ZrSn3Se8 (space group P-3m1), nanosheet, 1L nanosheet | r2SCAN+D3(BJ) | energy of cleavage: 0.31 J m⁻²
Li2NiF5 (space group Immm) | r2SCAN+U | density: 3.17 g cm⁻³ | energy relative to competing phases: 36 meV atom⁻¹
NaZnN (space group F-43m) | r2SCAN | E_f: 0.11 eV per atom
defect chalcopyrite ZnIn2Se4 | r2SCAN+rVV10 | magnetic moment: 0.00 μB per atom
BaEuCd2 (space group Fm-3m) | PBE | density: 6.16 g cm⁻³ | energy relative to competing phases: 34 meV atom⁻¹ | cohesive energy per atom: 1.65 eV per atom | DOS at E_F: 0.80 per eV per atom
Mg3LuSc2 (space group P-3m1) | PBEsol | aggregate compressional wave velocity V_P: 4.659 km/s | isotropic aggregate V_S: 2.613 km/s | θ_D^el: 302.8 K
CaBe2Sb2 (space group P-3m1) | PBEsol (remark: doubtful: the cell is unstable against strain in DFT) | elastic tensor component C11: 121.0 GPa | elastic tensor component C12: 31.33 GPa | elastic tensor component C13: 30.43 GPa | elastic tensor component C33: 98.00 GPa | elastic tensor component C44: -25.47 GPa
Na3As-type K3As | HSE06 | magnetic moment: 0.00 μB per atom